First-principles data

Within r²SCAN+U, Ag2MnO2(PO4) [#12] is found to have a theoretical band gap of the insulating spin channel of 2.89 eV.

Within r²SCAN+U, CaMn3V4O12 [#12] is found to have a theoretical band gap of the insulating spin channel of 3.71 eV.